{"formula": "monoclinic ScGaSiO5", "sg": "#14", "xc": "r2SCAN meta-GGA", "formation energy per atom [eV/atom]": -3.0}